ordered CuBSe0.5S1.5 in C2, no. 5
functional: r2SCAN
vibrational entropy (50 K): 6.4 J/(mol K)
vibrational entropy (100 K): 24.0 J/(mol K)
vibrational entropy (200 K): 59.6 J/(mol K)
vibrational entropy (298 K): 88.4 J/(mol K)
vibrational entropy (600 K): 150.0 J/(mol K)
vibrational entropy (1000 K): 199.2 J/(mol K)

Sr2CuO2Br in R-3m, no. 166
functional: r2SCAN
isochoric heat capacity (50 K): 48.6 J/(mol K)
isochoric heat capacity (100 K): 85.8 J/(mol K)
isochoric heat capacity (200 K): 118.2 J/(mol K)
isochoric heat capacity (298 K): 132.0 J/(mol K)
isochoric heat capacity (600 K): 144.6 J/(mol K)
isochoric heat capacity (1000 K): 147.6 J/(mol K)

La4TaN5 in I4
functional: r2SCAN
energy above hull: 29 meV/atom
cohesive energy: 6.26 eV/atom
states at Fermi level: 0.32 per eV per atom
unenhanced Sommerfeld coefficient: 7.5 mJ/(mol K²)
density: 7.96 g/cm³
formation energy with spin-orbit coupling: -1.494 eV/atom

Cu2Zn8Ga in C2/m, no. 12
functional: r2SCAN
energy above hull: 121 meV/atom
cohesive energy: 1.98 eV/atom
states at Fermi level: 0.19 per eV per atom
unenhanced Sommerfeld coefficient: 5.1 mJ/(mol K²)
density: 7.40 g/cm³

ScPdAs in F-43m, no. 216
functional: r2SCAN
lowest optical phonon at the zone centre (negative if imaginary): 175.8 cm⁻¹
mean linear thermal expansion coefficient at 300 K: 10.00 10⁻⁶/K
mean Grüneisen parameter at 300 K: 1.726
heat capacity at constant pressure at 300 K: 71.43 J/(mol K)
entropy at 298.15 K: 97.50 J/(mol K)

triclinic La2W2O9
functional: r2SCAN
vibrational entropy (50 K): 26 J/(mol K)
vibrational entropy (100 K): 83 J/(mol K)
vibrational entropy (200 K): 194 J/(mol K)
vibrational entropy (298 K): 283 J/(mol K)
vibrational entropy (600 K): 477 J/(mol K)
vibrational entropy (1000 K): 634 J/(mol K)
expt.: standard entropy 255 J/(mol K)

TiVPd4 in Pmmm
functional: r2SCAN
energy above hull: 58 meV/atom
cohesive energy: 4.76 eV/atom
states at Fermi level: 0.83 per eV per atom
unenhanced Sommerfeld coefficient: 11.76 mJ/(mol K²)
density: 9.82 g/cm³

Hf2CuGa3 in Cm
functional: r2SCAN
energy above hull: 0.0 meV/atom
cohesive energy: 4.68 eV/atom
states at Fermi level: 0.33 per eV per atom
unenhanced Sommerfeld coefficient: 4.74 mJ/(mol K²)
density: 10.65 g/cm³
formation energy with spin-orbit coupling: -0.488 eV/atom